formula; space group; system; theory; remark; result
ZrPtCu; I4mm, tetragonal; -; DFT (r2SCAN); -; "magnitude of e²qQ/h at the Cu site 7.56 MHz; highest Cu NQR frequency 3.78 MHz"
AlN; -; N interstitial complexed with a Ge-for-Al substitution; DFT (r2SCAN); "the host may rearrange around Ge_Al–N_i(-4); Ge_Al–N_i(-4) may not be converged"; binding energy Eb (Ge(Al)^1- + N(i)^3- → (Ge(Al)-N(i))^4-, energy released on pairing) 0.55 eV